Calculated properties

| Crystal | Symmetry | System | Method | Result |
|---|---|---|---|---|
| MgZr₃Ir₄ | R-3m | - | r2SCAN | net magnetic moment μ 0.1 Bohr magnetons per atom |
| CdAlBr4 | P-1 | - | r2SCAN+rVV10 | hole effective mass at 18° from [01−1] 2.9 mₑ; hole effective mass at 24° from [1−1−1] 5.7 mₑ; hole effective mass at 20° from [101] 9.3 mₑ |
| La₅Si₃O | P6₃/mcm | - | r2SCAN | ρλ figure of merit along the worst transport axis 47.7 ×10⁻¹⁶ Ω m² |
| LaInS3 | Pnma | interstitial H | DD-RSH-CAM | (+/−) transition level above the valence band 1.81 eV; (+/−) transition level below the conduction band 0.15 eV |